Simulation summary

[r2SCAN] intermetallic Mg2IrPd (P4/mmm, #123): unscreened plasma energy of free electrons = 5.85 eV, least unscreened plasma energy over polarisations = 5.21 eV, lowest plasmon = 15.12 eV, plasmonic quality −ε1/ε2 at 633 nm = 0.25, sunlight absorbed by an opaque piece = 35 %, daylight through a 10 nm film = 23 %
[r2SCAN] intermetallic Sc5Mg2Rh2Cu (P4/mbm, #127): unscreened plasma energy of free electrons = 2.83 eV, least unscreened plasma energy over polarisations = 2.29 eV, lowest plasmon = 12.07 eV, plasmonic quality −ε1/ε2 at 633 nm = 0.31, sunlight absorbed by an opaque piece = 41 %, daylight through a 10 nm film = 34 %
[r2SCAN] HfFe3Ge2 (P63/mmc): unscreened plasma energy of free electrons = 3.39 eV, least unscreened plasma energy over polarisations = 2.81 eV, lowest plasmon = 18.47 eV, plasmonic quality −ε1/ε2 at 633 nm = 0.17, sunlight absorbed by an opaque piece = 42 %, daylight through a 10 nm film = 26 %
[r2SCAN] Y2Ni3Si5 (yttrium nickel silicide) (Ibam, #72): unscreened plasma energy of free electrons = 3.36 eV, least unscreened plasma energy over polarisations = 2.69 eV, lowest plasmon = 17.84 eV, sunlight absorbed by an opaque piece = 45 %, daylight through a 10 nm film = 25 %, width of hyperbolic range = 0.00 eV
[r2SCAN] intermetallic LaMg9Pt2 (I41/amd, #141): unscreened plasma energy of free electrons = 2.89 eV, least unscreened plasma energy over polarisations = 2.57 eV, lowest plasmon = 11.06 eV, plasmonic quality −ε1/ε2 at 633 nm = 0.88, sunlight absorbed by an opaque piece = 30 %, daylight through a 10 nm film = 30 %
[r2SCAN] Ti6AlP2 (P-62m): unscreened plasma energy of free electrons = 2.27 eV, least unscreened plasma energy over polarisations = 1.83 eV, lowest plasmon = 18.91 eV, plasmonic quality −ε1/ε2 at 633 nm = 0.29, sunlight absorbed by an opaque piece = 43 %, daylight through a 10 nm film = 31 %
[r2SCAN] intermetallic Ni4PtCu15 (P4/mmm, #123): unscreened plasma energy of free electrons = 5.89 eV, plasmonic quality −ε1/ε2 at 633 nm = 0.42, sunlight absorbed by an opaque piece = 32 %, daylight through a 10 nm film = 23 %, width of hyperbolic range = 0.00 eV, mean interband ε2 from 800 to 2500 nm = 35
[r2SCAN] Pd15Sn4Te (palladium tin telluride) (P4/mmm, #123): unscreened plasma energy of free electrons = 2.64 eV, least unscreened plasma energy over polarisations = 1.97 eV, lowest plasmon = 21.05 eV, plasmonic quality −ε1/ε2 at 633 nm = 0.25, sunlight absorbed by an opaque piece = 36 %, daylight through a 10 nm film = 16 %
[r2SCAN] intermetallic ZrCo4Ga (F-43m, #216): unscreened plasma energy of free electrons = 3.34 eV, lowest plasmon = 15.80 eV, plasmonic quality −ε1/ε2 at 633 nm = 0.03, sunlight absorbed by an opaque piece = 39 %, daylight through a 10 nm film = 16 %, mean interband ε2 from 800 to 2500 nm = 42
[r2SCAN] intermetallic PdInBi (F-43m, #216): unscreened plasma energy of free electrons = 6.02 eV, lowest plasmon = 11.82 eV, plasmonic quality −ε1/ε2 at 633 nm = 0.49, sunlight absorbed by an opaque piece = 33 %, daylight through a 10 nm film = 22 %, mean interband ε2 from 800 to 2500 nm = 32
[r2SCAN] W2Co21B6 (tungsten cobalt boride) (Fm-3m, #225): unscreened plasma energy of free electrons = 2.48 eV, plasmonic quality −ε1/ε2 at 633 nm = 0.04, sunlight absorbed by an opaque piece = 39 %, daylight through a 10 nm film = 18 %, mean interband ε2 from 800 to 2500 nm = 49
[r2SCAN] intermetallic Y2RuSn2 (C2/m, #12): unscreened plasma energy of free electrons = 2.74 eV, least unscreened plasma energy over polarisations = 1.71 eV, lowest plasmon = 14.56 eV, sunlight absorbed by an opaque piece = 49 %, daylight through a 10 nm film = 31 %, width of hyperbolic range = 0.00 eV
[r2SCAN] intermetallic Ti3Au2Ga3 (Immm, #71): unscreened plasma energy of free electrons = 2.98 eV, least unscreened plasma energy over polarisations = 2.44 eV, lowest plasmon = 13.77 eV, sunlight absorbed by an opaque piece = 43 %, daylight through a 10 nm film = 21 %, width of hyperbolic range = 0.00 eV
[r2SCAN] MgRuB (Cmcm): unscreened plasma energy of free electrons = 4.75 eV, least unscreened plasma energy over polarisations = 4.41 eV, lowest plasmon = 13.62 eV, sunlight absorbed by an opaque piece = 55 %, daylight through a 10 nm film = 42 %, width of hyperbolic range = 0.00 eV
[r2SCAN] CaAgAl2 (R-3m): unscreened plasma energy of free electrons = 4.48 eV, least unscreened plasma energy over polarisations = 3.83 eV, lowest plasmon = 12.47 eV, plasmonic quality −ε1/ε2 at 633 nm = 0.43, sunlight absorbed by an opaque piece = 35 %, daylight through a 10 nm film = 26 %
[r2SCAN] Mg3Rh4Ge (magnesium rhodium germanide) (I4/mmm, #139): unscreened plasma energy of free electrons = 5.72 eV, least unscreened plasma energy over polarisations = 5.49 eV, lowest plasmon = 17.91 eV, plasmonic quality −ε1/ε2 at 633 nm = 0.09, sunlight absorbed by an opaque piece = 41 %, daylight through a 10 nm film = 27 %